{"compound": "(001)-oriented Bi2MgO4 surface", "space_group": "C2/m", "system": "top layer O, then Bi, from the bulk band edges", "method": "r2SCAN", "conduction band minimum below the vacuum level [eV]": 2.97}